Crystal, Space group, Method, Remark, Result
LaMn₂Ga₂, I4/mmm, PET-OMat-S (machine-learned potential), not the ground state, unit cell volume (10 atoms) 196.0 Å³
Sb₄Te₂S, R3̄m, r2SCAN+rVV10, -, "unit cell volume (hexagonal axes, Z = 3) 638.6 Å³; volume per atom 30.41 Å³"
Au₂GaBi, Pmmn, r²SCAN, -, unit cell volume (Z = 2) 177.8 Å³
ScAgTe2, R3m, PBEsol, -, "unit cell volume (hexagonal axes, 12 atoms) 337.1 Å³"
Ni₂AsBi, P6̄m2, PBEsol, -, unit cell volume 65.63 Å³; number of formula units Z 1
NH₄FeS₂, I4̄2d, r²SCAN, -, unit cell volume (Z = 4) 436.8 Å³
Hg₃PbSe₄, P4̄3m, GAM, -, unit cell volume (8 atoms) 282.9 Å³
LaFe₂Ga₆, P4/mmm, r²SCAN, -, unit cell volume (Z = 1) 151.9 Å³
Ba₂AuSb, Fm3̄m, PBEsol, -, unit cell volume 534.9 Å³; number of formula units Z 4
In₂Ga₃TiSb₆, Pmm2, PBE, -, unit cell volume 395.1 Å³; number of formula units Z 1; volume per atom 32.92 Å³
Fe₃CoPd₃, I4mm, PBEsol, -, unit cell volume (Z = 2) 179.0 Å³; volume per atom 12.78 Å³
Ga₂PN, P4̄m2, LAK, -, unit cell volume (4 atoms) 64.19 Å³
CaCl2-type CaBr2, Pnnm, vdW-DF-cx, -, unit cell volume 191.9 Å³; number of atoms in the cell 6
ZrVP, I4/mmm, r²SCAN, -, unit cell volume (12 atoms) 185.2 Å³
CsNa₂As, R3̄m, PBEsol+D3, -, unit cell volume (hexagonal axes) 379.3 Å³; number of formula units Z 3; volume per atom 31.61 Å³
Ba₂SrFeO₆, I4/m, r²SCAN, doubtful, unit cell volume (20 atoms) 297.8 Å³
FeGa₂, Fddd, r²SCAN, -, unit cell volume (24 atoms) 327.4 Å³; volume per atom 13.64 Å³
SrLaAg₂Ga₂, P3̄m1, vdW-DF-C09, doubtful: it relaxed to a cell whose proportions differ from the given one's by over 8%, unit cell volume 144.7 Å³; number of atoms in the cell 6
Pa2SnO6, I4/mmm, r²SCAN, -, unit cell volume (Z = 2) 246.4 Å³; volume per atom 13.69 Å³
C15 SmRh₂, -, SCAN, -, unit cell volume (Z = 8) 424.6 Å³; volume per atom 17.69 Å³
calcite-type AlBO₃, -, r²SCAN, -, unit cell volume (hexagonal axes) 237.1 Å³; number of atoms in the cell 30
MgGeN₂, R3m, PBEsol, -, "unit cell volume (hexagonal axes, Z = 3) 143.6 Å³"
Hf2TiNbGa2, P-3m1, r²SCAN, -, unit cell volume 107.1 Å³; number of atoms in the cell 6
NbGeAs, P4/nmm, r²SCAN, -, unit cell volume 102.1 Å³; number of formula units Z 2; volume per atom 17.02 Å³